Computed values

r2SCAN predicts that La2Pt4ZnSi3 (P-4m2) has a resistivity times mean free path along worst axis of 43.7 ×10⁻¹⁶ Ω m².

r2SCAN gives Co₂Ni₉Pd (P4/mmm) a resistivity times mean free path along worst axis of 7.50 ×10⁻¹⁶ Ω m² and a spin polarisation of current of 58 %.

r2SCAN predicts that TiAg₄Zn₅ (P4/mmm) has a resistivity times mean free path along worst axis of 13.7 ×10⁻¹⁶ Ω m² and a spin polarisation of current of -7 %.

r2SCAN predicts that ScPt₈ (I4/mmm) has a resistivity times mean free path along worst axis of 7.49 ×10⁻¹⁶ Ω m².

r2SCAN predicts that NbRh (Pmma) has a resistivity times mean free path along worst axis of 8.42 ×10⁻¹⁶ Ω m².

r2SCAN gives Ga2Al (Cmmm) a resistivity times mean free path along worst axis of 6.12 ×10⁻¹⁶ Ω m².

r2SCAN gives Ca2CuGa7 (P4mm) a resistivity times mean free path along worst axis of 88.3 ×10⁻¹⁶ Ω m².

r2SCAN gives La3Ni8Zn3 (Immm) a resistivity times mean free path along worst axis of 28.1 ×10⁻¹⁶ Ω m².